DFT results

monoclinic BaCaAlF7 in P2/c, monoclinic | DFT (r2SCAN) | lattice contribution to the thermal conductivity at 300 K, maximized over direction (Boltzmann equation, r2SCAN functional) 1.63 W/(m K)
FeSi-type OsSi in P213, cubic | DFT (r2SCAN) | lattice contribution to the thermal conductivity at 300 K, maximized over direction (Boltzmann equation, r2SCAN functional) 18.01 W/(m K)